Calculated properties

With r2SCAN, we obtain for orthorhombic Ba<sub>2</sub>Nb<sub>2</sub>TeO<sub>10</sub> in Pbca, orthorhombic (remark: without LO-TO splitting) a highest zone-center phonon of 881 cm⁻¹.
With r2SCAN, we obtain for hexagonal Sr<sub>2</sub>NiZn<sub>2</sub>As<sub>3</sub> in P6<sub>3</sub>/mmc, hexagonal a quadrupole coupling size (Ni) of 1.35 MHz, a highest NQR line (Ni) of 0.674 MHz, a field gradient Vzz (Zn) of 1.42 ×10²¹ V/m², a field gradient's asymmetry (Zn) of 0.00, a quadrupole coupling size (Zn) of 4.19 MHz and a highest NQR line (Zn) of 1.26 MHz.
Calculations on rhombohedral AlCr<sub>2</sub>VO<sub>6</sub> in R3, rhombohedral with r2SCAN+U yield an elastic constant (C15) of 8.9 GPa.
With r2SCAN+rVV10, we obtain for non-crystalline silicon calcium lanthanum oxynitride (Si<sub>0.65</sub>Ca<sub>0.19</sub>La<sub>0.16</sub>O<sub>0.901</sub>N<sub>0.552</sub>) (remark: a learned potential made the glass) a density of 3.521 g/cm³, a Young's modulus of 101.548 GPa, a mean coordination of the cations of 4.873, a mean bond length of 2.068 Å and a formation energy of -2.455 eV/atom.
With r2SCAN, we obtain for Na3Li2TcO6 in C2/m an electrons per atom (filled shells, Tc 4d) of 4.2, a band centre from the valence band top (filled shells, Tc 4d) of -4.62 eV, an electrons per atom (filled shells, O 2p) of 5.0 and a band centre from the valence band top (filled shells, O 2p) of -1.74 eV.
With r2SCAN, we obtain for orthorhombic NiRh<sub>2</sub>Zn<sub>8</sub> in Immm, orthorhombic a reflectance (450 nm) of 47 %, a reflectance (550 nm) of 59 %, a reflectance (633 nm) of 60 % and a reflectance (650 nm) of 60 %.
Calculations on tetragonal Hf<sub>2</sub>ZrPt<sub>4</sub>Sb<sub>4</sub> in I-42m, tetragonal (for T = 600 K) with r2SCAN yield a frequency below which heat is carried in 100 nm grains (50%) of 52 cm-1 and a frequency below which heat is carried in 100 nm grains (90%) of 124 cm-1.
With r2SCAN+rVV10 and r2SCAN, we obtain for PrIn2Cl5 (praseodymium indium chloride) in Pnma a strongest infrared line of 83 cm-1, a strongest infrared line's intensity of 216 km/mol, a total infrared intensity of 1772 km/mol and a highest polar longitudinal frequency of 252 cm-1.
Calculations on tetragonal HfNi<sub>4</sub>P<sub>2</sub> (001) in P4<sub>2</sub>/mnm, tetragonal (8.8 Å thick layer) with HSE06 yield a work function of 4.58 eV.
With r2SCAN, we obtain for monoclinic Ac<sub>2</sub>MnScS<sub>6</sub> in P2<sub>1</sub>/c, monoclinic an energy above hull of 28 meV/atom, a cohesive energy of 5.26 eV/atom, a density of 5.37 g/cm³ and a formation energy with spin-orbit coupling of -2.058 eV/atom.
Calculations on orthorhombic Hf<sub>4</sub>Bi<sub>3</sub>S in Pmmn, orthorhombic with r2SCAN+rVV10 yield a nearest neighbours (Hf–S) of 2.57 Å and a nearest neighbours (Hf–Bi) of 2.89 Å.
With r2SCAN+rVV10, we obtain for orthorhombic K<sub>2</sub>ZnI<sub>2</sub>Br<sub>2</sub> in Ama2, orthorhombic a nearest neighbours (Zn–Br) of 2.42 Å, a nearest neighbours (Zn–I) of 2.61 Å and a nearest neighbours (K–Br) of 3.19 Å.
With PBEsol, we obtain for KNbO3 in Pm-3m a computed smallest direct gap of 2.154 eV.
Calculations on monoclinic CaMg<sub>3</sub>Sn<sub>2</sub> in C2/m, monoclinic with r2SCAN yield a plasma frequency of 2.63 eV, a rms Fermi velocity of 5.13 ×10⁵ m/s, a resistivity times mean free path of 39.0 ×10⁻¹⁶ Ω m², a lowest plasma frequency of 0.97 eV, a highest plasma frequency of 3.51 eV and a resistivity times mean free path along best axis of 23.2 ×10⁻¹⁶ Ω m².
With r2SCAN, we obtain for rhombohedral Ca<sub>3</sub>Mg<sub>2</sub>Ni<sub>13</sub> in R-3m, rhombohedral a formation energy of -0.11 eV per atom.
Calculations on rhombohedral CaPd<sub>4</sub>CuSn<sub>2</sub> in R-3m, rhombohedral with r2SCAN yield a states at the Fermi level per eV per atom of its element (Ca 3d) of 0.29, a states at the Fermi level per eV per atom of its element (Pd 4d) of 0.28, a states at the Fermi level per eV per atom of its element (Cu 3d) of 0.17, a states at the Fermi level per eV per atom of its element (Sn 5s) of 0.080 and a states at the Fermi level per eV per atom of its element (Sn 5p) of 0.54.